crystal	symmetry	system	measured	theory	remark	result
CaPr2YZn2	#11	-	-	r2SCAN meta-GGA	-	density 5.29 g/cm³; energy above competing phases 30 meV/atom; states at Fermi level 0.77 per eV per atom
KNaTl2Cl8	#82	uniaxial strain ε = -3% along [100]	-	DFT (PBEsol)	-	calculated smallest direct gap 2.066 eV
ThFe2Ge2	#139	-	-	r2SCAN meta-GGA	-	unscreened plasma energy of free electrons 2.21 eV; lowest plasmon 16.28 eV; sunlight absorbed by an opaque piece 48 %; daylight through a 10 nm film 26 %; mean interband ε2 from 800 to 2500 nm 32
NaLiMgCoF6	R3	-	-	PBEsol+DMFT	-	largest lasting moment of a d shell in the paramagnet 2.932 μB; largest instantaneous moment of a d shell 2.943 μB
rucklidgeite (PbBi2Te4)	-	p-type conduction	-	HSE06 + spin-orbit coupling	-	Seebeck coefficient at 900 K (doping 1e+18 per cm³) 42 μV/K; Seebeck coefficient at 900 K (doping 1e+19 per cm³) 81 μV/K; Seebeck coefficient at 900 K (doping 1e+20 per cm³) 204 μV/K
BaGe7P12(02-21) slab	#148	outermost layer half a plane of Ge, subsurface P	-	r2SCAN meta-GGA	-	work function 5.0 eV
Co(0001) on a GeO2(0001) (quartz structure) substrate	-	-	-	r2SCAN+rVV10	this method failed a lab check: a work of adhesion's change between two substrates	work of separation 0.40 J/m²; work of adhesion (at most twice the metal's surface energy) 0.40 J/m²; contact angle 147 degrees
BaMgRu2O8	#147	-	-	r2SCAN meta-GGA	-	mean Bader charge (Ba) 1.68 e; mean Bader charge (Mg) 1.77 e; mean Bader charge (Ru) 2.12 e; mean Bader charge (O) -0.96 e
SnNb2O6	#160	-	-	r2SCAN meta-GGA	-	energy above hull 30 meV/atom; cohesive energy 6.24 eV/atom; density 5.32 g/cm³; formation energy with spin-orbit coupling -2.553 eV/atom
Ba2Sr2P2O	I4/mmm	-	-	r2SCAN meta-GGA	-	calculated band gap 0.9 eV
SrInSnBr5	#14	-	-	r2SCAN+rVV10	-	shear modulus 11 GPa; Young's modulus 30 GPa
Hf2MoZn	#123	-	-	r2SCAN meta-GGA	-	elastic constant (C11) 216 GPa; elastic constant (C12) 86.9 GPa; elastic constant (C13) 125 GPa; elastic constant (C33) 193 GPa; elastic constant (C44) 82.5 GPa; elastic constant (C66) 51.2 GPa
K3WBr2Cl6	#12	-	-	r2SCAN+U+rVV10	-	magnetisation 0.031 T
Ba2OBrF	#156	-	-	r2SCAN+rVV10	-	energy above hull 15 meV/atom; cohesive energy 5.14 eV/atom; density 4.97 g/cm³
ordered In0.75Al0.25N	#8	Si substituting for Al (Si_Al), atomic chemical potentials pinned by the products of host decomposition	-	r2SCAN with HSE06 band edges	further charges may be stable	formation energy with Fermi level in mid gap -0.51 eV
Mo3IrN	#221	-	-	DFT (PBEsol)	-	Poisson's ratio (Hill average) 0.269; longitudinal speed of sound in a polycrystal 6.742 km/s; transverse speed of sound in a polycrystal 3.792 km/s; elastic Debye temperature 531.0 K
Ca6PtO8	Fm-3m	-	-	r2SCAN meta-GGA	-	gap slope with pressure 6.1 meV/GPa; calculated gap slope with log volume -0.69 eV; calculated least direct gap slope with log volume -0.69 eV; hydrostatic bulk modulus 113 GPa
Cr3S4-type FeTi2S4	C2/m	-	Curie temperature 60.2 K	r2SCAN meta-GGA	-	Curie temperature 389 K; mean field temperature 503 K; Curie Weiss temperature 503 K; magnon bandwidth 170 meV
FrSi(P2O7)F	#4	-	-	r2SCAN meta-GGA	-	formation energy -2.6 eV/atom
Rb2ThI5Cl	#107	-	-	r2SCAN + spin-orbit coupling	-	valence spin splitting 0.00 meV; valence spin splitting coefficient α 0.12 eV Å; conduction spin splitting 0.00 meV
Cd2GeAs4	#62	-	-	r2SCAN + spin-orbit coupling	The undoped crystal's own electrons and holes change the coefficient by 10 μV/K or more up to 10¹⁸ per cm³ at 600 K and up to 10¹⁹ at 900 K, and the second set's often at heavier doping and lower temperature too. Those values, of which some even have their sign reversed, hang on the gap, and on giving electrons and holes the same relaxation time. r2SCAN usually makes a gap too narrow. HSE06 gives these bands a gap of 0.66 eV	undoped Seebeck coefficient (a, 300 K) -428 μV/K; undoped Seebeck coefficient (a, 600 K) -115 μV/K; undoped Seebeck coefficient (a, 900 K) 23 μV/K; undoped Seebeck coefficient (b, 300 K) -333 μV/K; undoped Seebeck coefficient (b, 600 K) -243 μV/K; undoped Seebeck coefficient (b, 900 K) -217 μV/K
KSc(C2O4)2·2H2O	#180	-	-	r2SCAN+rVV10	-	quadrupole coupling size (Sc) 15.9 MHz; highest NQR line (Sc) 3.40 MHz; field gradient Vzz (H) 3.88 ×10²¹ V/m²; field gradient's asymmetry (H) 0.11; quadrupole coupling size (H) 0.268 MHz; highest NQR line (H) 0.209 MHz
MgAl2Te4(100) slab	#82	-	-	r2SCAN meta-GGA	-	surface energy 0.5 J/m2
C6H4N2Se	P21/c	-	-	r2SCAN + spin-orbit coupling	-	valence spin splitting 0.00 meV; valence spin splitting coefficient α 0.00 eV Å; conduction spin splitting 0.00 meV; conduction spin splitting coefficient α 0.00 eV Å
ordered Mg0.6Zn0.4O	#63	-	-	r2SCAN meta-GGA	-	net magnetic moment 0.0 μB/atom
C10H8I2N2Ni	#15	in the C10H8I2N2Pt lattice	-	HSE06 hybrid DFT	doubtful	mean electron effective mass 5.09 m_e
Ca2Mg2GeSi	#99	Li substituting for Ca (Li_Ca), site multiplicity 1, Wyckoff letter b, coordinates 0.5, 0.5, 0.31	-	HSE06 hybrid DFT	-	transition level above valence band (0/-1) 0.01 eV; transition level below conduction band (0/-1) 0.48 eV
beta-Ga2O3	#12	Be–Hf defect pair (Be_Ga–Hf_Ga)	-	r2SCAN meta-GGA	-	transition level above valence band (+1/0) -0.01 eV
Sc3NiCu2	Cmmm	-	-	r2SCAN meta-GGA	-	states at the Fermi level 0.60 per eV per atom
La6RhAl2	#189	-	-	r2SCAN meta-GGA	-	field gradient Vzz (Rh) 10.8 ×10²¹ V/m²; field gradient's asymmetry (Rh) 0.01
Sn2S3	P21/m	(100) surface, ending in S over SnS, from the bulk band edges	Sn2S3 (Pnma): surface electron affinity 3.56 eV (single crystal, 300 K, XPS and IPES)	r2SCAN+rVV10	-	surface electron affinity 4.7 eV
TlCuRuCl6	#4	-	-	r2SCAN+rVV10	-	electron density of states mass 7.6 m_e; effective density of conduction states at 300 K 5.2e+20 per cm³; distance to the next conduction band of its spin 0.00 eV; distance to the conduction bottom of the other spin 1.34 eV; hole mass 4.6 m_e; hole density of states mass 4.9 m_e